Calculations on Ag₄Cl [Cmcm] with r2SCAN meta-GGA yield a width of the photon-energy interval showing hyperbolic behaviour of 1.43 eV, a chroma C* of 16, a color coordinate L* of 74, a red–green coordinate a* of 11, a color coordinate b* of 11 and a lowest principal plasma energy of 0.64 eV. With r2SCAN+rVV10, we obtain for HfPdCuIn [F-43m] a width of the photon-energy interval showing hyperbolic behaviour of 0.00 eV, a chroma C* of 14, a color coordinate L* of 72.2, a red–green coordinate a* of 7, a color coordinate b* of 12 and a lowest principal plasma energy of 4.28 eV. With r2SCAN meta-GGA, we obtain for Dy₃Co₂Ga₉ [Immm] a width of the photon-energy interval showing hyperbolic behaviour of 0.00 eV, a chroma C* of 3, a color coordinate L* of 79, a red–green coordinate a* of -1, a color coordinate b* of 3 and a lowest principal plasma energy of 1.52 eV. Calculations on NiVTe₂ [Pmna] with r2SCAN+rVV10 yield a width of the photon-energy interval showing hyperbolic behaviour of 0.00 eV, a chroma C* of 3, a color coordinate L* of 72, a red–green coordinate a* of -3, a color coordinate b* of 2 and an integrated solar absorptance A_sol of an optically flat surface of 55 %. With r2SCAN meta-GGA, we obtain for Mg2Pd3In3 [P63/mcm] a width of the photon-energy interval showing hyperbolic behaviour of 0.00 eV, a chroma C* of 4, a color coordinate L* of 87, a red–green coordinate a* of 1, a color coordinate b* of 4 and a lowest principal plasma energy of 4.62 eV. Calculations on Pr₅Pd₂Bi [I4/mcm] with r2SCAN+rVV10 yield a width of the photon-energy interval showing hyperbolic behaviour of 0.00 eV, a chroma C* of 6, a color coordinate L* of 71, a red–green coordinate a* of 5, a color coordinate b* of 3 and a lowest principal plasma energy of 1.81 eV.